We ran r²SCAN+U+rVV10 on monoclinic FeCl2F (space group No. 9) and found that its magnetic moment per atom is 0.0 μB/atom.
We ran r²SCAN on HfIrGa2 (space group Cmcm) and found that its formation energy from the elements is -0.7 eV/atom.
We ran PBE on tetragonal BaCaHf2O6 (space group No. 123) (under 5 GPa pressure) (remark: doubtful) and found that its directional harmonic mean hole mass ⟨1/m_h*⟩⁻¹ is 1.311 m₀.
When antifluorite sodium polonide is calculated with r²SCAN+rVV10, the cell volume per atom is 34 Å³/atom.
When monoclinic LuZnGaO4 (space group No. 10) is calculated with r²SCAN, the volumetric mass density is 7.44 g/cm^3, the signed distance to the hull of all other phases (positive above) is 34 meV atom⁻¹ and the cohesive energy E_c is 5.44 eV/atom.
We ran BLYP on trigonal BaAlGeH (space group No. 156) ((0001)-plane biaxial strain: -1%) and found that its electron effective mass m* is 0.38 m₀.
We ran r²SCAN on tetragonal ZrAlSi (space group No. 141) and found that its cell volume per atom is 17 Å³/atom.
We ran PBEsol on Ti2Pt2GeSi (space group P-4m2) and found that its formation energy from the elements is -0.9 eV/atom.